According to r²SCAN, LaAu3Zn5 [Pnma] has a cell volume of 658.8 Å³, a number of atoms in the cell of 36 and a volume per atom of 18.30 Å³.
At the rSCAN level, Cu6SeS5 [Cm] shows a conventional cell volume (24 atoms) of 412.3 Å³.
At the HSE06 level, Al2TeSe [C2] shows a unit-cell volume of 536.4 Å³, a number of formula units Z of 6 and a volume per atom of 22.35 Å³.
At the HSE06 level, Cr2Ta2C3 [C2/m] shows a unit-cell volume (14 atoms) of 149.2 Å³.
According to r²SCAN+D4, NbOCl3 [P42nm] has a unit cell volume of 470.0 Å³, a number of formula units Z of 4 and a volume per atom of 23.50 Å³.
At the r²SCAN level, Ag6Zn2Ga [C2/c] shows a unit cell volume of 595.1 Å³, a number of formula units Z of 4 and a volume per atom of 16.53 Å³.
At the HSE06 level, IrGe2 [Pnnm] shows a unit cell volume of 101.8 Å³, a number of atoms in the cell of 6 and a volume per atom of 16.97 Å³.
According to r²SCAN+rVV10, SnGeSe4 [I-4] has a cell volume of 348.2 Å³ and a number of formula units Z of 2.
At the MACE-MPA-0 (machine-learned potential) level, CrFeB8 [P2/m] shows a unit cell volume (10 atoms) of 72.93 Å³.
At the PBEsol level, BaCaZr2O6 [Pmm2] shows a cell volume (10 atoms) of 143.3 Å³.
According to r²SCAN, CsRhSeS [R3m] has a unit cell volume (hexagonal axes, Z = 3) of 288.0 Å³.
According to revPBE+U, Mg3ZnO4 [P4/mmm] has a cell volume of 77.72 Å³ and a number of formula units Z of 1.
According to PBE, Hg [P6/mmm] (remark: doubtful) has a conventional cell volume (3 atoms) of 88.47 Å³.
At the vdW-DF2 level, CaAg3Ga2 [Cmmm] shows a volume of the unit cell (12 atoms) of 271.5 Å³.
According to r²SCAN, BaGa2O(BO3)2 [R32] has a unit cell volume (hexagonal axes) of 563.4 Å³ and a number of formula units Z of 3.
According to r²SCAN, LiThRhPb [F-43m] has a conventional cell volume (Z = 4) of 328.2 Å³ and a volume per atom of 20.51 Å³.
At the GFN1-xTB (tight binding) level, Ge7C [P3m1] shows a unit-cell volume (Z = 1) of 172.0 Å³.
At the r²SCAN+rVV10 level, YAl3Se6 [P-31m] shows a unit-cell volume (Z = 2) of 515.8 Å³.
At the GFN1-xTB (tight binding) level, Al8As7Sb [P-4m2] shows a conventional cell volume (16 atoms) of 353.8 Å³.
According to r²SCAN, CsAlF4 [P4/mmm] has a cell volume of 89.87 Å³ and a number of formula units Z of 1.
At the PET-MAD-S 1.6 (machine-learned potential) level, Cu2ZnZrSSe3 [P1] shows a unit cell volume (8 atoms) of 177.3 Å³.
At the revPBE level, CrF3 [R-3c] shows a cell volume V (hexagonal axes, Z = 6) of 318.2 Å³ and a volume per atom of 13.26 Å³.
At the r²SCAN level, NaPdTl [Fmmm] shows a conventional cell volume (Z = 8) of 521.3 Å³.
According to r²SCAN, HfZnGa [P63/mmc] has a unit cell volume (Z = 2) of 99.36 Å³.